First-principles data

* layered perovskite potassium tetrafluorozincate: r2SCAN+D3(BJ) conventional cell volume 210.6 Å³, number of atoms in the cell 14
* orthorhombic Y3RuSb4 (No. 26): r2SCAN+rVV10 cell volume V 2126 Å³, number of atoms in the cell 80, volume per atom 26.57 Å³
* rhombohedral Hf3ZrS8 (No. 166): SevenNet-l3i5+D3(BJ) (machine-learned potential) unit-cell volume (hexagonal axes) 797.6 Å³, number of atoms in the cell 36, volume per atom 22.16 Å³
* FeCo2Ge (P4/mmm): PBEsol volume of the unit cell 45.31 Å³, number of formula units Z 1
* NaTi3S6 (R-3): r2SCAN unit-cell volume (hexagonal axes) 645.3 Å³, number of atoms in the cell 30
* tetragonal K5PdAgO2 (No. 123): PBEsol cell volume 256.7 Å³, number of formula units Z 1
* tetragonal NaSc5Ir4Au2 (No. 123): PBEsol unit cell volume 208.2 Å³, number of formula units Z 1
* monoclinic Fe2Ni3 (No. 12): PET-OMat-S (machine-learned potential) cell volume 111.3 Å³, number of formula units Z 2
* rhombohedral Ca3Cu2Ga7 (No. 166): r2SCAN conventional cell volume (hexagonal axes, 36 atoms) 663.5 Å³
* CaHfS3 (R-3): HSE06 unit cell volume (hexagonal axes) 706.9 Å³, number of atoms in the cell 30, volume per atom 23.56 Å³
* rhombohedral Li4GaRh3O8 (No. 166): r2SCAN volume of the unit cell (hexagonal axes) 444.5 Å³, number of atoms in the cell 48, volume per atom 9.260 Å³
* orthorhombic Ti2NiCu (No. 51): PBE unit cell volume (8 atoms) 111.5 Å³, volume per atom 13.94 Å³
* monoclinic Ti3Ni7 (No. 12): r2SCAN unit cell volume 235.8 Å³, number of formula units Z 2, volume per atom 11.79 Å³
* tetragonal lanthanum oxybromide (No. 129): HSE06+D3 unit cell volume (Z = 2) 128.0 Å³
* trigonal Ge3Sn (No. 164): GFN1-xTB (tight binding) unit cell volume 209.7 Å³, number of atoms in the cell 8
* Nb2O5 (Pmm2): LDA conventional cell volume 169.6 Å³, number of formula units Z 2, volume per atom 12.11 Å³